NiPtY (P31m, trigonal) / r2SCAN-L / density of states within about 0.4 eV of the Fermi energy: 0.652 states/eV per atom
Ni4Co5 (I4/mmm, tetragonal) / N12 / density of states within about 0.4 eV of the Fermi energy: 1.165 states/eV per atom / spin polarisation of the electronic states near the Fermi level: -59.99 % / max. atomic spin moment ms: 1.594 Bohr magnetons
YMg2Ge2 (I4/mmm, tetragonal) / WC / density of states within about 0.4 eV of the Fermi energy: 0.411 states/eV per atom
Al2Sc6CN (I4/mmm, tetragonal) / AM05 / density of states within about 0.4 eV of the Fermi energy: 0.366 states/eV per atom
InLa2Te (R-3m, rhombohedral), R-3m-type ordering / r²SCAN / density of states within about 0.4 eV of the Fermi energy: 0.539 states/eV per atom
Al2InNiIr2Ti3 (Amm2, orthorhombic) / rMS-RPBEl / density of states within about 0.4 eV of the Fermi energy: 0.389 states/eV per atom
Fe6CoGe (R-3m) / r2SCAN-L / density of states within about 0.4 eV of the Fermi energy: 0.647 states/eV per atom / spin polarisation of the electronic states near the Fermi level: -34.58 % / max. atomic spin moment ms: 2.674 Bohr magnetons
Ni3PtCo3Fe (R-3m, rhombohedral), Al_{Fe}, sublattice concentration 1/4 / PBEsol / density of states within about 0.4 eV of the Fermi energy: 1.129 states/eV per atom / spin polarisation of the electronic states near the Fermi level: -52.37 % / net spin magnetic moment per cell: 34.51 Bohr magnetons / max. atomic spin moment ms: 2.815 Bohr magnetons
BaAu2VSe4 (I222), no spin / PBEsol / density of states within about 0.4 eV of the Fermi energy: 0.635 states/eV per atom / energy relative to the ferromagnetically initialized configuration: 155.6 meV per V atom
Ca2Mg3Ir (P63/mmc), La substituting for Ca, 1 in 12 / r2SCAN+D3(BJ)-ATM+SOC / density of states within about 0.4 eV of the Fermi energy: 0.581 states/eV per atom
AlYSi (I41md, tetragonal), Si_{Al}^{0}, 30 atoms/cell / HSE06 / density of states within about 0.4 eV of the Fermi energy: 0.261 states/eV per atom
InZr4N3 (P63/mmc, hexagonal), V_{N}^{0} (site 1 of 2), 48 atoms/cell / BEEF-vdW / density of states within about 0.4 eV of the Fermi energy: 0.340 states/eV per atom
MnRhSb (F-43m) / PBEsol+SOC / density of states within about 0.4 eV of the Fermi energy: 0.655 states/eV per atom / max. atomic spin moment ms: 3.535 Bohr magnetons / maximum absolute local orbital moment: 0.033 Bohr magnetons
Ca3SrBa4 (P4/mmm, tetragonal) / r2SCAN+SOC / density of states within about 0.4 eV of the Fermi energy: 1.529 states/eV per atom
Mn8CrVTa6 (I4/mmm, tetragonal) / HSE12 / density of states within about 0.4 eV of the Fermi energy: 0.256 states/eV per atom
V3Nb2HfN6 (P3m1, trigonal), Hf_{V}^{0} (site 2 of 3), 48 atoms/cell / r²SCAN (remark: doubtful: the average over energy may be far from the value at the Fermi level itself, and can even change the other way) / density of states within about 0.4 eV of the Fermi energy: 0.348 states/eV per atom
CuVO3 (Im-3) / r2SCAN-L / density of states within about 0.4 eV of the Fermi energy: 0.550 states/eV per atom
TaRh4Al5 (P4/mmm) / r2SCAN+rVV10 / density of states within about 0.4 eV of the Fermi energy: 0.300 states/eV per atom
Al2ZnAg4Mn (P4/mmm, tetragonal) / r²SCAN / density of states within about 0.4 eV of the Fermi energy: 0.307 states/eV per atom / spin polarisation of the electronic states near the Fermi level: -20.50 % / max. atomic spin moment ms: 3.865 Bohr magnetons
CoMoNb (Cm, monoclinic), under 7.5 GPa / PBEsol / density of states within about 0.4 eV of the Fermi energy: 1.000 states/eV per atom
Mg3La3AuIn2 (P31m), neutral In vacancy, 27-atom cell / r2SCAN+SOC / density of states within about 0.4 eV of the Fermi energy: 0.757 states/eV per atom
Hg2SnSTe2 (C2/m, monoclinic), in the SnPb2STe2 lattice / r²SCAN / density of states within about 0.4 eV of the Fermi energy: 0.322 states/eV per atom
La8Ge5Sb (I-4, tetragonal), V_{Ge}^{0} (site 2 of 2), 28 atoms/cell / r²SCAN / density of states within about 0.4 eV of the Fermi energy: 0.776 states/eV per atom
ZnNiAs (F-43m, cubic) / HSE06 / density of states within about 0.4 eV of the Fermi energy: 0.337 states/eV per atom
AuIr5Cr2 (I4/mmm, tetragonal) / LDA / density of states within about 0.4 eV of the Fermi energy: 1.037 states/eV per atom / spin polarisation of the electronic states near the Fermi level: 42.82 % / max. atomic spin moment ms: 1.864 Bohr magnetons
Nb7S12 (C2/m) / LDA / density of states within about 0.4 eV of the Fermi energy: 0.553 states/eV per atom
Li3PtPd8 (R-3m) / HSE06 / density of states within about 0.4 eV of the Fermi energy: 0.431 states/eV per atom
ZrAuAl (P-6m2) / r2SCAN+SOC / density of states within about 0.4 eV of the Fermi energy: 0.333 states/eV per atom
Mg2Ni10AsP3 (C2) / r²SCAN / density of states within about 0.4 eV of the Fermi energy: 0.555 states/eV per atom / energy of mixing ΔE_mix (reference states: MgNi5P2 and MgNi5As2, both in space group Immm): 3.513 meV/atom
hexagonal vanadium diboride / PBEsol / density of states within about 0.4 eV of the Fermi energy: 0.388 states/eV per atom / orientationally averaged unscreened plasma frequency: 6.166 eV / in-plane Drude plasma frequency: 5.883 eV / intraband plasma frequency ωp (E ∥ c): 6.696 eV / ⟨ρλ⟩ (orientational average): 7.102 10⁻¹⁶ Ω m² / ρλ perpendicular to the c-axis: 7.582 10⁻¹⁶ Ω m²
LaVN2 (P4/mmm) / LDA / density of states within about 0.4 eV of the Fermi energy: 0.456 states/eV per atom